Calculations on holes in SnP3O9 [P312] with r²SCAN + SOC (remark: The holes are so heavy that they may hop rather than move in bands, which the calculation assumes) yield a thermopower S with 1e+18 carriers/cm³ at 900 K of 731 μV/K, a thermopower S with 1e+19 carriers/cm³ at 900 K of 532 μV/K, a thermopower S with 1e+20 carriers/cm³ at 900 K of 332 μV/K and a thermopower S with 1e+21 carriers/cm³ at 900 K of 115 μV/K.